Calculated properties

With r²SCAN, we obtain for Ag2ZnSiS2Te2 (Pm) a volume of the conventional unit cell of 398.9 Å³ and a number of formula units Z of 2.
With LDA, we obtain for TaW₃ (Immm, #71) a volume of the conventional unit cell of 125.6 Å³ and a number of formula units Z of 2.
With GGA-PBEsol, we obtain for zinc cyanamide (P6₃/mmc, #194) a volume of the conventional unit cell of 83.98 Å³ and a number of atoms in the cell of 8.
Calculations on Al₂LaRh (Cmcm, #63) with r²SCAN yield a volume of the conventional unit cell of 330.7 Å³ and a number of atoms in the cell of 16.
With r²SCAN, we obtain for BaLuLiS2Te (Cmcm) a volume of the conventional unit cell (24 atoms) of 652.7 Å³ and a volume per atom of 27.19 Å³.
With GGA-PBEsol, we obtain for NbO₁₀Sb₂Ta (Pm, #6) a volume of the conventional unit cell of 192.0 Å³ and a number of formula units Z of 1.
With r²SCAN, we obtain for MnPd₂ (Pnma, #62) a volume of the conventional unit cell (Z = 4) of 178.6 Å³.
With PET-OMat-S (machine-learned potential), we obtain for Mo₅TaW₃ (Imm2, #44) a volume of the conventional unit cell (18 atoms) of 290.8 Å³ and a volume per atom of 16.16 Å³.
Calculations on Nb₃Ni (Pm-3n, #223) with r²SCAN yield a volume of the conventional unit cell of 130.3 Å³ and a number of atoms in the cell of 8.
Calculations on Na4WO5 (C2/c) with r²SCAN yield a volume of the conventional unit cell (Z = 4) of 472.0 Å³.
Calculations on potassium auride (Pm-3m, #221) with r²SCAN yield a volume of the conventional unit cell (2 atoms) of 60.48 Å³.
Calculations on LiAgTa2O6 (R3) with GGA-PBEsol yield a volume of the conventional unit cell (hexagonal axes) of 342.4 Å³, a number of atoms in the cell of 30 and a volume per atom of 11.41 Å³.
Calculations on As₃PSn₂Zn₂ (Cc, #9) with r²SCAN+rVV10 yield a volume of the conventional unit cell of 776.3 Å³ and a number of formula units Z of 4.
With r²SCAN, we obtain for Ga₃La₃Th₄ (P6₃mc, #186) a volume of the conventional unit cell (20 atoms) of 595.6 Å³.
Calculations on SnV₃ (P4/mmm, #123) with BEEF-vdW yield a volume of the conventional unit cell (4 atoms) of 61.86 Å³.
Calculations on ordered YAl₁.₅In₀.₅N₃ (P1, #1) with PET-OMAD-S (machine-learned potential) yield a volume of the conventional unit cell of 160.2 Å³ and a number of atoms in the cell of 12.
With LDA, we obtain for HfCl4 (P2/c) a volume of the conventional unit cell of 246.3 Å³ and a number of atoms in the cell of 10.
Calculations on Al₂PtSr (R-3m, #166) with r²SCAN yield a volume of the conventional unit cell (hexagonal axes, 12 atoms) of 276.4 Å³ and a volume per atom of 23.03 Å³.
With LDA, we obtain for Cd₄OS₃ (Pm-3m, #221) a volume of the conventional unit cell of 140.1 Å³ and a number of atoms in the cell of 8.
Calculations on AuGeSb (P3m1) with optB86b-vdW yield a volume of the conventional unit cell of 66.67 Å³ and a number of formula units Z of 1.
With MACE-MPA-0 (machine-learned potential), we obtain for GaRbSeTe (Fmmm, #69) a volume of the conventional unit cell (32 atoms) of 1075 Å³ and a volume per atom of 33.59 Å³.
With HSE, we obtain for ClGaMgS₃Zn (P2₁/m, #11) a volume of the conventional unit cell (Z = 2) of 313.2 Å³.
With r²SCAN, we obtain for NiBe2 (Fddd) a volume of the conventional unit cell (Z = 8) of 203.8 Å³.
With r²SCAN+rVV10, we obtain for Bi₃S₆Sm (P2₁/m, #11) a volume of the conventional unit cell of 507.2 Å³, a number of formula units Z of 2 and a volume per atom of 25.36 Å³.